DFT results

monoclinic Ag8Al5F28K2Mn (#3) | HSE06 | theoretical band gap 3.20 eV
monoclinic Hf2Se10Sn3 (#12) | HSE06+D3(BJ) | theoretical band gap 0.00 eV
tetragonal AuC2Rb (#123), (110) surface plane, film thickness 9.5 Å | HSE12+SOC | theoretical band gap 3.06 eV
Mg5Rh6Zn (Immm) | r2SCAN | theoretical band gap 0.00 eV